Ru$_4$Fe$_2$La$_3$ [P-1, no. 2]
functional: DFT-r2SCAN
ΔE$_{hull}$: 75 meV per atom
energy of cohesion: 5.23 eV per atom
density of states at the Fermi level: 0.86 per eV per atom
γ$_{band}$: 18.36 mJ/(mol K²)
D$_{calc}$: 9.25 g/cm3